Computed values

formula; space group; system; functional; result
monoclinic Cs₂UAs₂S₆; C2/m, No. 12; -; r²SCAN+rVV10; "Vzz at the As nucleus -20.0 ×10²¹ V/m²; ηQ(As) 0.42; modulus of the arsenic nuclear quadrupole coupling e²Qq/h 150 MHz; frequency of the uppermost As NQR line 77.3 MHz"
monoclinic Na₂Co₂MnO₆; C2/m, No. 12; -; r²SCAN+U; "spin splitting between the valence band edges 0.14 eV; CBM offset between the two spin channels 0.48 eV"
monoclinic Ag₂HgSnTe₂S₂; C2, No. 5; -; HSE06 with spin–orbit coupling; "Seebeck coefficient at zero doping and 300 K with 1/τ(E) ∝ DOS(E) -956 μV/K; Seebeck coefficient at zero doping and 600 K with 1/τ(E) ∝ DOS(E) -497 μV/K; Seebeck coefficient at zero doping and 900 K with 1/τ(E) ∝ DOS(E) -325 μV/K"
Ca2NCl; P63/mmc; neutral N vacancy, 32-atom cell, from the pure elements; DFT (PBEsol); formation energy 3.90 eV